Simulation summary

CsLuZnSe<sub>3</sub> (cesium lutetium zinc selenide) in Cmcm / r2SCAN+rVV10 / effective mass of electrons along the crystallographic a axis: 0.23 m0 / effective electron mass in the c direction: 1.2 m0 / b-axis electron effective mass: 2.1 m0
SrBOF<sub>3</sub> in P2<sub>1</sub>/c / DFT (r2SCAN) / b-axis electron effective mass: 0.52 m0 / m<sub>e</sub>* (7° from a*): 0.56 m0 / electron effective mass m<sub>e</sub>* at 7° from c: 0.63 m0
BiThNTe<sub>2</sub> in P4/nmm / r2SCAN+rVV10 / ab-plane effective electron mass: 0.12 m0 / effective electron mass in the c direction: 13 m0
Cs<sub>2</sub>SiOSe<sub>2</sub> in C2/m / r2SCAN+rVV10 / electron effective mass at 3° from [10−1]: 0.28 m0 / electron effective mass at 23° from [101]: 0.36 m0 / b-axis electron effective mass: 0.56 m0
La<sub>6</sub>CrO<sub>12</sub> (lanthanum chromium oxide) in R-3 / DFT (r2SCAN) / ab-plane effective electron mass: 18 m0 / effective electron mass in the c direction: 12 m0
RbNbO(P<sub>2</sub>O<sub>7</sub>) in P2<sub>1</sub>/c / DFT (r2SCAN) / effective mass of electrons along the crystallographic a axis: 0.97 m0
CdRhF5 in C2/c / DFT (r2SCAN) / effective electron mass in the c direction: 0.62 m0 / effective mass of electrons normal to the (100) plane: 11 m0 / b-axis electron effective mass: 32 m0
RbGdTe<sub>4</sub> (rubidium gadolinium telluride) in P4/nbm / r2SCAN+rVV10 / ab-plane effective electron mass: 0.49 m0 / effective electron mass in the c direction: 7.1 m0
Ag<sub>2</sub>Ta<sub>2</sub>(P<sub>2</sub>O<sub>7</sub>)<sub>3</sub> in P6<sub>3</sub>/m / DFT (r2SCAN) / ab-plane effective electron mass: 1.8 m0 / effective electron mass in the c direction: 2.9 m0
Sr2MgBi2 in Cmc21 / r2SCAN+rVV10 / effective mass of electrons along the crystallographic a axis: 0.13 m0 / effective electron mass in the c direction: 0.31 m0 / b-axis electron effective mass: 0.37 m0
Bi<sub>2</sub>(AsO<sub>5</sub>)(OH) in Cm / DFT (r2SCAN) / b-axis electron effective mass: 0.34 m0 / electron mass 4° off the a-axis: 0.35 m0 / electron mass 4° off the ab-plane normal: 0.45 m0
C<sub>16</sub>H<sub>14</sub>Cl<sub>2</sub>N<sub>2</sub> in P-1 / r2SCAN+rVV10 / electron effective mass at 18° from [110]: 2.2 m0 / electron effective mass m<sub>e</sub>* at 23° from c: 3.3 m0 / m<sub>e</sub>* (26° from a*): 7.8 m0
ordered Ba<sub>0.75</sub>Sr<sub>0.25</sub>S in Cmmm / r2SCAN+rVV10 / b-axis electron effective mass: 0.44 m0 / effective electron mass in the c direction: 0.48 m0 / effective mass of electrons along the crystallographic a axis: 0.48 m0
ordered Cd<sub>0.8</sub>Zn<sub>0.2</sub>O in R3m / DFT (r2SCAN) / ab-plane effective electron mass: 0.071 m0 / effective electron mass in the c direction: 0.079 m0
MnHf(AsO<sub>4</sub>)<sub>2</sub> in I-4m2 / r2SCAN+U / ab-plane effective electron mass: 0.47 m0 / effective electron mass in the c direction: 0.40 m0
InGeIrO<sub>6</sub> in P-31c / DFT (r2SCAN) / ab-plane effective electron mass: 0.88 m0 / effective electron mass in the c direction: 41 m0
C<sub>12</sub>H<sub>16</sub>CdN<sub>2</sub>O<sub>8</sub> in C2/m / r2SCAN+rVV10 / m<sub>e</sub>* (3° from a*): 2.4 m0 / b-axis electron effective mass: 2.9 m0 / electron effective mass m<sub>e</sub>* at 3° from c: 3.6 m0
KCuScF<sub>6</sub> (potassium copper scandium fluoride) in C2 / DFT (r2SCAN) / electron effective mass at 3° from [101]: 46 m0 / b-axis electron effective mass: 46 m0
Tl<sub>2</sub>CuHgCl<sub>6</sub> (thallium copper mercury chloride) in C2/m / r2SCAN+rVV10 / b-axis electron effective mass: 1.7 m0 / electron mass 16° off the ab-plane normal: 12 m0
ordered CdTe<sub>0.75</sub>Se<sub>0.25</sub> in R3m / r2SCAN+rVV10 / ab-plane effective electron mass: 0.11 m0 / effective electron mass in the c direction: 0.11 m0
K3Tl3HgBr8 in R-3m / r2SCAN+rVV10 / ab-plane effective electron mass: 0.97 m0 / effective electron mass in the c direction: 1.3 m0
PbNiMo2O8 in P-3m1 / r2SCAN+U / ab-plane effective electron mass: 1.6 m0 / effective electron mass in the c direction: 16 m0
KNbV<sub>2</sub>O<sub>8</sub> (potassium niobium vanadium oxide) in Pnma / DFT (r2SCAN) / b-axis electron effective mass: 2.1 m0 / effective electron mass in the c direction: 2.7 m0 / effective mass of electrons along the crystallographic a axis: 7.2 m0
Zn<sub>2</sub>PAt in I-42d / r2SCAN+rVV10 / ab-plane effective electron mass: 0.12 m0 / effective electron mass in the c direction: 0.14 m0